First-principles data

When PbTi3O7 (P21/m, #11) is calculated with derived from HSE06, and from the study of self-trapping (r2SCAN, with the carrier's self-interaction removed), with any spin-orbit correction, the calculated self-trapped electron level above the VBM (any SOC correction included in the gap) is 2.74 eV.